DFT results

When Ca3Pd2Ga2 [Pbcm] is calculated with r2SCAN, the formation enthalpy is -0.7 eV atom⁻¹.

When Cs4AgSb2Cl12 [No. 123] is calculated with HSEsol, the net magnetization is 0.0 μB per atom.